{"compound": "HfLi2Se5Sr2", "space_group": "C2/m, no. 12", "method": "r2SCAN meta-GGA", "cell volume V [Å³]": 490.2, "number of formula units Z": 2, "volume per atom [Å³]": 24.51}
{"compound": "ordered In0.5Al0.5Cl2", "space_group": "Pnma, no. 62", "method": "HSEsol", "cell volume V [Å³]": 700.3, "number of atoms in the cell": 24, "volume per atom [Å³]": 29.18}
{"compound": "ordered Cs0.5Li0.5ZnCl3", "space_group": "C2/c, no. 15", "method": "r2SCAN+rVV10", "cell volume V [Å³]": 1056, "number of atoms in the cell": 40, "volume per atom [Å³]": 26.39}
{"compound": "BaNa2Si4", "space_group": "Ima2, no. 46", "method": "r2SCAN meta-GGA", "cell volume V [Å³]": 1473, "number of formula units Z": 8, "volume per atom [Å³]": 26.31}
{"compound": "Cs2F6RbY", "space_group": "Fm-3m, no. 225", "method": "DFT (PBE)", "cell volume V [Å³]": 944.0, "number of atoms in the cell": 40, "volume per atom [Å³]": 23.60}
{"compound": "In3MnNa4Se8", "space_group": "R-3m, no. 166", "method": "r2SCAN meta-GGA", "cell volume V (hexagonal axes, Z = 3) [Å³]": 1128}
{"compound": "IrRhS3", "space_group": "P2/c, no. 13", "method": "r2SCAN meta-GGA", "cell volume V (Z = 4) [Å³]": 315.8}
{"compound": "SnGeSi2O8", "space_group": "Pm", "method": "r2SCAN meta-GGA", "cell volume V [Å³]": 110.5, "number of formula units Z": 1}
{"compound": "HfN3W2", "space_group": "R32, no. 155", "method": "PET-MAD-S 1.6 (machine-learned potential)", "cell volume V (hexagonal axes, Z = 6) [Å³]": 381.9, "volume per atom [Å³]": 10.61}
{"compound": "Ag2SiTe3", "space_group": "Cmc21, no. 36", "method": "DFT (PBEsol)", "cell volume V [Å³]": 705.1, "number of atoms in the cell": 24}
{"compound": "Mg2PdSn", "space_group": "P63/mmc, no. 194", "method": "r2SCAN meta-GGA", "cell volume V [Å³]": 157.7, "number of formula units Z": 2}
{"compound": "BCZr2", "space_group": "Amm2, no. 38", "method": "r2SCAN+SOC", "cell volume V [Å³]": 101.8, "number of formula units Z": 2, "volume per atom [Å³]": 12.73}
{"compound": "Ta2Ni", "space_group": "Fmmm", "method": "N12", "cell volume V (Z = 4) [Å³]": 181.9}
{"compound": "NbCu3Al2", "space_group": "P63/mmc", "method": "GAM", "cell volume V (12 atoms) [Å³]": 169.7}
{"compound": "AlAs2Ga3P2", "space_group": "Cm, no. 8", "method": "PET-OMat-S (machine-learned potential)", "cell volume V [Å³]": 355.6, "number of formula units Z": 2}
{"compound": "Al7GaZn4", "space_group": "R3m, no. 160", "method": "MACE-MPA-0 (machine-learned potential)", "cell volume V (hexagonal axes) [Å³]": 639.3, "number of formula units Z": 3}
{"compound": "tetragonal barium tungsten oxide", "method": "B3LYP", "cell volume V [Å³]": 421.0, "number of formula units Z": 4}
{"compound": "Co3PdTi4", "space_group": "R-3m, no. 166", "method": "DFT (PBEsol)", "cell volume V (hexagonal axes) [Å³]": 321.0, "number of atoms in the cell": 24}
{"compound": "BaPb3Rh", "space_group": "I4mm, no. 107", "method": "PET-OMat-S (machine-learned potential)", "cell volume V (10 atoms) [Å³]": 301.8, "volume per atom [Å³]": 30.18}
{"compound": "Be4FeSi", "space_group": "F-43m, no. 216", "method": "BEEF-vdW", "cell volume V [Å³]": 200.6, "number of formula units Z": 4, "volume per atom [Å³]": 8.359}
{"compound": "AuIn2Pd", "space_group": "Immm, no. 71", "method": "optPBE-vdW", "cell volume V (8 atoms) [Å³]": 158.2}
{"compound": "S8SnTi3", "space_group": "P-4, no. 81", "method": "BLYP", "remark": "doubtful: it relaxed to a cell whose proportions differ from the given one's by over 8%", "cell volume V [Å³]": 383.4, "number of atoms in the cell": 12}
{"compound": "AlO6TbTe", "space_group": "P312, no. 149", "method": "r2SCAN meta-GGA", "cell volume V (9 atoms) [Å³]": 107.5, "volume per atom [Å³]": 11.95}
{"compound": "sodium metaniobate (NaNbO3)", "space_group": "P4mm, no. 99", "method": "WC", "cell volume V [Å³]": 62.16, "number of atoms in the cell": 5}